Calculated properties

compound  symmetry  method  result
CsNaCuP  P21/m  DFT-PBEsol  unit cell volume 220.4 Å³; number of atoms in the cell 8
BaSrMgS3  Pnma  r2SCAN+rVV10  unit cell volume 616.8 Å³; number of formula units Z 4; volume per atom 25.70 Å³